{"compound": "Mg2TiO4", "space_group": "P4122", "system": "Li on Mg's site, site 4c at 0.25 0.25 0.38", "method": "r²SCAN with HSE06 band edges", "emission width at 300 K (electron capture at charge 0) [eV]": 0.79}
{"compound": "alpha-V2O5", "space_group": "Pmmn", "system": "F on O's site, site 4e at 0.25 0.1 0.49", "method": "DD-RSH-CAM", "remark": "further charges may be stable", "emission width at 300 K (electron capture at charge +1) [eV]": 0.82}